First-principles data

| formula | space group | method | result |
|---|---|---|---|
| SrOsO3 | Pnma | r²SCAN | unit cell volume 246.6 Å³; number of formula units Z 4; volume per atom 12.33 Å³ |
| ZrTi3Ni12 | P-3m1, trigonal | r²SCAN | unit cell volume 188.0 Å³; number of formula units Z 1; volume per atom 11.75 Å³ |
| Hf4W | I4/m | HSE | unit cell volume (10 atoms) 214.4 Å³ |
| Li2H2Te | Immm, orthorhombic | r²SCAN | unit cell volume (10 atoms) 152.3 Å³; volume per atom 15.23 Å³ |
| Au3Sb | Pmmn | r²SCAN | unit cell volume (Z = 2) 164.3 Å³; volume per atom 20.54 Å³ |
| MoW3Pt8 | C2/m, monoclinic | r²SCAN | unit cell volume 365.0 Å³; number of formula units Z 2 |
| Li4InO2 | C2/m, monoclinic | r²SCAN | unit cell volume (56 atoms) 623.3 Å³ |
| MgPtSn | F-43m | r2SCAN+rVV10 | unit cell volume (12 atoms) 247.1 Å³; volume per atom 20.59 Å³ |
| Li2MgZnSb2 | P-4m2, tetragonal | GGA-PBEsol | unit cell volume (6 atoms) 134.9 Å³ |
| Cu2Zr2O5 | P-1, triclinic | r²SCAN | unit cell volume (18 atoms) 249.7 Å³ |
| PbSnSTe | R3m, rhombohedral | PET-OMat-S (machine-learned potential) | unit cell volume (hexagonal axes) 359.9 Å³; number of formula units Z 3 |
| LuTaO4 | P21, monoclinic | GGA-PBE | unit cell volume (12 atoms) 141.4 Å³ |
| Au2MgSiTe4 | I-4, tetragonal | LDA | unit cell volume 464.1 Å³; number of formula units Z 2 |
| AuP2O6 | Pbam, orthorhombic | r²SCAN | unit cell volume 269.1 Å³; number of atoms in the cell 18; volume per atom 14.95 Å³ |
| Sr2TiPbO6 | Fm-3m | MACE-MPA-0+D3(BJ) (machine-learned potential) | unit cell volume (Z = 4) 544.6 Å³; volume per atom 13.62 Å³ |
| V4MoFe3 | Pmmm, orthorhombic | r²SCAN | unit cell volume 105.0 Å³; number of formula units Z 1 |
| Ti2Ni2GeSi | Pmc21, orthorhombic | MACE-MPA-0 (machine-learned potential) | unit cell volume 164.2 Å³; number of formula units Z 2 |
| Si2SeS | Pmc21, orthorhombic | r2SCAN+D4 | unit cell volume 165.1 Å³; number of formula units Z 2 |
| corundum-type In2S3 | - | r²SCAN | unit cell volume (hexagonal axes) 669.0 Å³; number of formula units Z 6 |
| Cu2Te | Cmcm, orthorhombic | r²SCAN | unit cell volume 248.3 Å³; number of formula units Z 4 |
| MoGaAl | Cmcm | r2SCAN+rVV10 | unit cell volume 178.7 Å³; number of formula units Z 4 |
| Ir2NiAgAl4 | Cmmm, orthorhombic | vdW-DF2 | unit cell volume 240.8 Å³; number of atoms in the cell 16; volume per atom 15.05 Å³ |
| VO2 | P21/c, monoclinic | r2SCAN+rVV10 | unit cell volume (12 atoms) 130.4 Å³ |
| DyFe4Si2 | Pnnm, orthorhombic | r²SCAN | unit cell volume (Z = 2) 198.2 Å³; volume per atom 14.16 Å³ |
| LiPd2Be15 | P3m1, trigonal | r²SCAN | unit cell volume 160.7 Å³; number of atoms in the cell 18 |
| Mn2Co4GaAs | P4/mmm, tetragonal | r²SCAN | unit cell volume (Z = 1) 92.24 Å³; volume per atom 11.53 Å³ |
| Rb2HgNiF6 | Fm-3m, cubic | r²SCAN | unit cell volume 630.8 Å³; number of formula units Z 4; volume per atom 15.77 Å³ |
| Ti2MnIn | P4/mmm | MS2 | unit cell volume (Z = 1) 62.78 Å³ |
| Pt2ZrAl | P63/mmc, hexagonal | r²SCAN | unit cell volume 137.3 Å³; number of formula units Z 2 |
| RbLaO2 | P63/mmc, hexagonal | r2SCAN+rVV10 | unit cell volume (8 atoms) 155.8 Å³ |
| AlZr | P-6m2, hexagonal | EAM (force field) | unit cell volume (2 atoms) 42.20 Å³; volume per atom 21.10 Å³ |
| GaAlO3 | R3c | HSE | unit cell volume (hexagonal axes) 271.1 Å³; number of atoms in the cell 30 |